DFT results

Compound	Symmetry	System	Functional	ε(0)
TaO2(ClO2)	P21	-	r2SCAN+rVV10	16.6
ordered Ga0.5Al0.5N	P3m1	(0001) in-plane biaxial strain of +2%	PBEsol	9.9
Na5PS4Cl2	Amm2	-	r2SCAN+rVV10	6.4
Li2SnN2	P-3m1	+0.5% uniaxial deformation along [0001]	PBEsol	17.0